First-principles data

- Ba4HoPt3O12 (space group C2/m): r²SCAN ΔHf -2.1 eV/atom
- yttrium oxyselenide (space group P-3m1), -1% strain applied along the [11-20] axis: ωB97X calculated bandgap 7.8 eV
- Co4N (space group Pm-3m), +3% biaxial strain in the (111) plane, other dimensions held: GGA-PBEsol lowest zone-centre optic mode frequency (negative when imaginary) 85.63 cm-1
- La₄AuAl₁₂ (space group Im-3m): r²SCAN lanthanum 5d occupation number per atom 2.7, band center ε_5d − EF of occupied La states -2.37 eV, lanthanum 4f occupation number per atom 0.1, band center ε_4f − EF of occupied La states -1.44 eV, gold 5d occupation number per atom 9.5, band center ε_5d − EF of occupied Au states -5.55 eV
- glassy Zr₀.₇₃Al₀.₂₇: r²SCAN (remark: a learned potential made the glass) density 5.73 g/cm3
- Hf₂OCl₅ (space group I4/mmm), +1% (001) biaxial strain: mBEEF DOS near EF (about ±0.2 eV) 0.344 states/eV per atom
- WTi₄ (space group C2/m), with the lattice vectors of WMo₄: r²SCAN mean nearest-neighbour distance 2.655 Å, average distance from the Ti site to its 8 nearest neighbors 2.761 Å
- InPuO4(OH)2 (space group P-1): r²SCAN m*h (7° off [01−1]) 1.7 m₀, hole mass 14° off the a-axis 4.3 m₀, m*h (17° off [011]) 5.0 m₀
- ordered ZnSe₀.₇₅S₀.₂₅ (space group P-43m): r²SCAN electron Fröhlich parameter αe 0.418, polaron binding energy for electrons 14 meV, m*_pol (electron) 0.15 m₀, valence-band Fröhlich constant 0.902, hole polaron binding energy 31 meV, polaron-renormalised hole mass 0.86 m₀
- CdGa2Se3S (space group P1): HSE calculated bandgap 2.6 eV
- Mg₇Se₂Te₅ (space group R3m): HSE calculated bandgap 2.7 eV
- (111)-oriented V₆CoGa surface (space group Pm-3), terminated by half a plane of Ga over 3 V: r²SCAN out-of-plane displacement of outer gallium atoms (positive away from the slab centre) 0.02 Å
- AgCuIn₂Se₄ (space group I-4): r2SCAN+rVV10 1D u_rms(Ag) at 0 K 0.055 Å, 1D u_rms(Cu) at 0 K 0.056 Å, 1D u_rms(In) at 0 K 0.043 Å, 1D u_rms(Se) at 0 K 0.045 Å
- zinc manganite (space group I4₁/amd): HSE ΔHf -1.9 eV/atom; vs measured: formation enthalpy -1337 kJ/mol (hetaerolite, 298.15 K)
- chalcopyrite Ga₀.₅Al₀.₅As: evGW0 from r2SCAN lowest direct quasiparticle bandgap at the evGW₀ level 2.39 eV
- Y₃Mg₃Au₂Al (space group P-62m): r²SCAN density of states at the Fermi energy including spin-orbit interaction 0.69 per eV per atom
- ordered AgSbTe₀.₅Se₀.₅ (space group Pmc2₁), 1/1 superlattice: MS-PBEl (remark: doubtful: it includes the strain energy of another functional's geometry) ΔHf -0.1 eV/atom
- Np (space group P4/nmm), +3% biaxial strain in the (001) plane, other dimensions held: HSE calculated bandgap 0.0 eV; vs measured: unstrained Np (β, P4/nmm): band gap 0 eV (metallic, no gap)
- LaAl4Am3O12 (space group C2): r²SCAN average La Bader charge 2.14 e, average Al Bader charge 2.60 e, average Am Bader charge 2.09 e, average O Bader charge -1.56 e
- TaSiO₄ (space group C2): r²SCAN (remark: the magnetic order is undecided) maximum local magnetic moment 0.07 μ_B, magnetization 0.02 T, magnitude of the spin polarisation P at the Fermi energy 12 %, energy change from FM to the most stable non-FM ordering 2 meV per magnetic atom
- DyMoC₂ (space group Pnma): r²SCAN 5d-projected local density of states at the Fermi level per eV per dysprosium atom 0.29, 4d-projected local density of states at the Fermi level per eV per molybdenum atom 0.61, 2p-projected local density of states at the Fermi level per eV per carbon atom 0.20
- AgAuZn₆ (space group P-6m2): r²SCAN cell volume per atom 15 Å³/atom
- ZrNiP (space group P6₃/mmc): r²SCAN (remark: metallic, and in good metals electrons carry most of the heat) Wiedemann–Franz electronic thermal conductivity at room temperature 23 W/(m K), bulk modulus divided by modulus of rigidity 1.79, longitudinal elastic wave velocity (vl) 6.90 km/s, shear sound velocity 3.90 km/s, average sound speed v_avg 4.34 km/s, Debye temperature 527 K, minimum lattice thermal conductivity 1.4 W/(m K)
- GaPSe₃S (space group P1), 600 K: r2SCAN+rVV10 lattice thermal conductivity along the a axis 1.8 W/(m K), lattice thermal conductivity κl in the b direction 1.8 W/(m K), κL along c 2.2 W/(m K)
- SrTi2O5 (space group C2), (001) surface, ending in half a plane of Sr over O: r²SCAN γ_avg 0.82 J/m2, mean direction-averaged surface stress (tensile positive) 1.5 N/m
- K₂PdO₂ (space group Immm): r²SCAN bulk modulus B 64 GPa
- Zr2TiAu (space group P4/mmm): PET-OMat-S (machine-learned potential) cell volume per atom 20 Å³/atom
- Tl2RuCl4F2 (space group C2/m): r2SCAN+rVV10 electron density-of-states effective mass 9.6 m₀, Nc at room temperature 7.5e+20 per cm³, energy difference from the first conduction band to the next with the same spin 0.00 eV, hole effective mass 3.3 m₀, hole density-of-states effective mass 6.2 m₀, effective density of states in the valence band at room temperature 3.9e+20 per cm³
- BaZn(BO₃)F (space group P-6), Fe_Zn defect, in the growth limit that most favours this defect: r2SCAN with HSE06 band edges formation energy ΔEf with the Fermi level at the center of the bandgap 0.28 eV
- ordered Ba₀.₂₅Ca₀.₇₅Se (space group P4/mmm): r2SCAN + spin-orbit coupling valence-band spin splitting Δv 0.00 meV, valence-band spin-splitting strength αv 0.00 eV Å, conduction-band spin splitting 0.00 meV, spin-splitting strength α in the conduction band 0.00 eV Å
- Y₃P₂Se (space group Immm): r²SCAN worst-axis resistivity scaling figure of merit ρ0 × λ 24.3 ×10⁻¹⁶ Ω m²
- Ba₂RhCu (space group P6₃/mmc): r2SCAN+rVV10 barium electric field gradient (Vzz) -5.84 ×10²¹ V/m², asymmetry parameter of the electric field gradient at Ba 0.00, Ba NQCC (absolute value) 33.3 MHz, highest Ba NQR frequency 16.7 MHz, rhodium electric field gradient (Vzz) 6.36 ×10²¹ V/m², asymmetry parameter of the electric field gradient at Rh 0.00